Simulation summary

a-Ge₀.₃₅As₀.₀₅Se₀.₆ was studied in r2SCAN+rVV10 (remark: a learned potential made the glass), where its average Born dynamical charge of arsenic equals 0.95 e, its average Born dynamical charge of germanium equals 2.23 e and its average Born dynamical charge of selenium equals -1.38 e.
a-Hf₀.₇₆Al₀.₁₂Zr₀.₁₂O₁.₉₄ was studied in r2SCAN+rVV10 (remark: a learned potential made the glass), where its average Born dynamical charge of aluminum equals 3.05 e, its average Born dynamical charge of hafnium equals 5.00 e, its average Born dynamical charge of oxygen equals -2.46 e and its average Born dynamical charge of zirconium equals 5.06 e.
a-Zn₀.₅₈Ge₀.₂₂In₀.₁₄Sn₀.₀₆O₁.₃₅ was studied in r2SCAN+rVV10 (remark: a learned potential made the glass), where its average Born dynamical charge of germanium equals 3.39 e, its average Born dynamical charge of indium equals 3.22 e, its average Born dynamical charge of oxygen equals -1.98 e, its average Born dynamical charge of tin equals 3.89 e and its average Born dynamical charge of zinc equals 2.15 e.
amorphous silicon magnesium zirconium yttrium oxynitride (Mg/(Si+Mg+Zr+Y) = 0.28, Zr/(Si+Mg+Zr+Y) = 0.08, Y/(Si+Mg+Zr+Y) = 0.05, N/(N+O) = 0.15) was studied in r2SCAN+rVV10 (remark: a learned potential made the glass), where its average Born dynamical charge of magnesium equals 2.10 e, its average Born dynamical charge of nitrogen equals -2.21 e, its average Born dynamical charge of oxygen equals -1.86 e, its average Born dynamical charge of silicon equals 3.16 e, its average Born dynamical charge of yttrium equals 3.62 e and its average Born dynamical charge of zirconium equals 4.42 e.
Within r2SCAN+rVV10, a-Si₀.₅₉Ba₀.₂₈Mg₀.₁₃O₁.₅₉ (remark: a learned potential made the glass) is found to have an average Born dynamical charge of barium of 2.61 e, an average Born dynamical charge of magnesium of 1.99 e, an average Born dynamical charge of oxygen of -1.76 e and an average Born dynamical charge of silicon of 3.08 e.
Within r2SCAN+rVV10, a-Ga₀.₁Ge₀.₂₅Se₀.₆₅ (remark: a learned potential made the glass) is found to have an average Born dynamical charge of gallium of 2.33 e, an average Born dynamical charge of germanium of 2.34 e and an average Born dynamical charge of selenium of -1.26 e.
a-Ge₀.₃₄Sb₀.₁₃Te₀.₂₃Se₀.₃ was studied in r2SCAN+rVV10 (remark: a learned potential made the glass), where its average Born dynamical charge of germanium equals 2.01 e, its average Born dynamical charge of antimony equals 2.38 e, its average Born dynamical charge of selenium equals -2.07 e and its average Born dynamical charge of tellurium equals -1.64 e.
Within r2SCAN+rVV10, a-Ta₀.₅Hf₀.₂₈Al₀.₂₂O₂.₁₄ (remark: a learned potential made the glass) is found to have an average Born dynamical charge of aluminum of 3.15 e, an average Born dynamical charge of hafnium of 5.04 e, an average Born dynamical charge of oxygen of -2.35 e and an average Born dynamical charge of tantalum of 5.80 e.
amorphous Ba36Al35Hf29 oxide was studied in r2SCAN+rVV10 (remark: a learned potential made the glass), where its average Born dynamical charge of aluminum equals 2.62 e, its average Born dynamical charge of barium equals 2.68 e, its average Born dynamical charge of hafnium equals 4.32 e and its average Born dynamical charge of oxygen equals -2.14 e.
amorphous aluminum silicon oxynitride (Si/(Al+Si) = 0.26, N/(N+O) = 0.11) was studied in r2SCAN+rVV10 (remark: a learned potential made the glass), where its average Born dynamical charge of aluminum equals 2.77 e, its average Born dynamical charge of nitrogen equals -2.10 e, its average Born dynamical charge of oxygen equals -1.83 e and its average Born dynamical charge of silicon equals 3.16 e.
a-Ge₀.₂₅Sb₀.₂Se₀.₅₅ was studied in r2SCAN+rVV10 (remark: a learned potential made the glass), where its average Born dynamical charge of germanium equals 2.21 e, its average Born dynamical charge of antimony equals 2.29 e and its average Born dynamical charge of selenium equals -1.80 e.
a-Y₀.₆₄Hf₀.₃₆O₁.₆₈ was studied in r2SCAN+rVV10 (remark: a learned potential made the glass), where its average Born dynamical charge of hafnium equals 4.73 e, its average Born dynamical charge of oxygen equals -2.45 e and its average Born dynamical charge of yttrium equals 3.78 e.
Within r2SCAN+rVV10, a-La₀.₇₈Ta₀.₁₄Zr₀.₀₈O₁.₆₈ (remark: a learned potential made the glass) is found to have an average Born dynamical charge of lanthanum of 4.13 e, an average Born dynamical charge of oxygen of -2.61 e, an average Born dynamical charge of tantalum of 5.52 e and an average Born dynamical charge of zirconium of 4.94 e.
a-Al₀.₅₆B₀.₂₂Y₀.₂₂O₁.₅ was studied in r2SCAN+rVV10 (remark: a learned potential made the glass), where its average Born dynamical charge of aluminum equals 2.76 e, its average Born dynamical charge of boron equals 2.20 e, its average Born dynamical charge of oxygen equals -1.89 e and its average Born dynamical charge of yttrium equals 3.63 e.
a-Si₀.₄₃Se₀.₅₇ was studied in r2SCAN+rVV10 (remark: a learned potential made the glass), where its average Born dynamical charge of selenium equals -1.22 e and its average Born dynamical charge of silicon equals 1.62 e.
amorphous B37N32H31 at 2.405 g/cm³ was studied in r2SCAN+rVV10 (remark: a learned potential made the glass; the glass is under strong stress), where its average Born dynamical charge of boron equals 1.66 e, its average Born dynamical charge of hydrogen equals -0.03 e and its average Born dynamical charge of nitrogen equals -1.97 e.
Within r2SCAN+rVV10, a-Al₀.₅Y₀.₅O₁.₅ (remark: a learned potential made the glass) is found to have an average Born dynamical charge of aluminum of 2.70 e, an average Born dynamical charge of oxygen of -2.12 e and an average Born dynamical charge of yttrium of 3.63 e.
a-Si₀.₃₆Al₀.₃₅Ti₀.₂₂P₀.₀₇O₁.₈₆ was studied in r2SCAN+rVV10 (remark: a learned potential made the glass), where its average Born dynamical charge of aluminum equals 2.90 e, its average Born dynamical charge of oxygen equals -1.82 e, its average Born dynamical charge of phosphorus equals 3.72 e, its average Born dynamical charge of silicon equals 3.38 e and its average Born dynamical charge of titanium equals 4.06 e.
Within r2SCAN+rVV10, a-B–O (40 at.% B and 60 at.% O) (remark: a learned potential made the glass) is found to have an average Born dynamical charge of boron of 2.25 e and an average Born dynamical charge of oxygen of -1.50 e.
Within r2SCAN+rVV10, a-Ge₀.₀₉Sb₀.₁₅Te₀.₅₆S₀.₂ (remark: a learned potential made the glass) is found to have an average Born dynamical charge of germanium of 2.74 e, an average Born dynamical charge of sulfur of -2.18 e, an average Born dynamical charge of antimony of 3.09 e and an average Born dynamical charge of tellurium of -0.56 e.
Within r2SCAN+rVV10, amorphous silicon calcium boron oxynitride (Ca/(Si+Ca+B) = 0.19, B/(Si+Ca+B) = 0.16, N/(N+O) = 0.38) (remark: a learned potential made the glass) is found to have an average Born dynamical charge of boron of 1.98 e, an average Born dynamical charge of calcium of 2.41 e, an average Born dynamical charge of nitrogen of -2.14 e, an average Born dynamical charge of oxygen of -1.84 e and an average Born dynamical charge of silicon of 3.18 e.
Within r2SCAN+rVV10, a-Ti₀.₈₃Ta₀.₁₇O₂.₀₈ (remark: a learned potential made the glass) is found to have an average Born dynamical charge of oxygen of -2.66 e, an average Born dynamical charge of tantalum of 6.62 e and an average Born dynamical charge of titanium of 5.36 e.
a-Al₀.₅₆Si₀.₃P₀.₁₄O₁.₇₉ was studied in r2SCAN+rVV10 (remark: a learned potential made the glass; the cells have voids), where its average Born dynamical charge of aluminum equals 2.76 e, its average Born dynamical charge of oxygen equals -1.66 e, its average Born dynamical charge of phosphorus equals 3.50 e and its average Born dynamical charge of silicon equals 3.16 e.
Within r2SCAN+rVV10, a-B-H (41 at.% H, balance B, ρ = 1.820 g/cm³) (remark: a learned potential made the glass; the glass is under strong stress) is found to have an average Born dynamical charge of boron of 0.14 e and an average Born dynamical charge of hydrogen of -0.20 e.
a-In₀.₆₂Sn₀.₂₄W₀.₁₄O₁.₈₃ was studied in r2SCAN+rVV10 (remark: a learned potential made the glass), where its average Born dynamical charge of indium equals 3.42 e, its average Born dynamical charge of oxygen equals -2.15 e, its average Born dynamical charge of tin equals 4.09 e and its average Born dynamical charge of tungsten equals 5.95 e.
amorphous Al93Hf7 oxide was studied in r2SCAN+rVV10 (remark: a learned potential made the glass), where its average Born dynamical charge of aluminum equals 2.79 e, its average Born dynamical charge of hafnium equals 4.44 e and its average Born dynamical charge of oxygen equals -1.89 e.